According to r2SCAN+rVV10, hexagonal MoTe2 (molybdenum(IV) telluride) (P-6m2) has a vibrational entropy S_vib at T = 50 K of 12.3 J/(mol K), a vibrational entropy S_vib at T = 100 K of 37.5 J/(mol K), a vibrational entropy S_vib at T = 200 K of 78.3 J/(mol K), a vibrational entropy S_vib at T = 298 K of 105.6 J/(mol K), a vibrational entropy S_vib at T = 600 K of 156.6 J/(mol K) and a vibrational entropy S_vib at T = 1000 K of 194.4 J/(mol K). Experimentally, MoTe2 (P63/mmc) has a standard entropy of 115.27 J/(mol K).